Calculated properties

optB88-vdW run on HfS2 [R-3m] finished: volume of the unit cell (hexagonal axes, 9 atoms) = 200.6 Å³